First-principles data

Compound, Space group, Functional, Result
ceria (CeO2), Fm-3m, DFT (r2SCAN), cell volume 160.7 Å³; number of atoms in the cell 12
Mg₂Zn₅S₄Se₃, R3m, DFT (r2SCAN), "cell volume (hexagonal axes, 42 atoms) 913.9 Å³"
Ba₂LaPaO₆, Fm-3m, MACE-MPA-0 (machine-learned potential), cell volume (Z = 4) 750.5 Å³
Ga4B3N6P, R3m, PET-OMat-S (machine-learned potential), cell volume (hexagonal axes) 424.6 Å³; number of formula units Z 3; volume per atom 10.11 Å³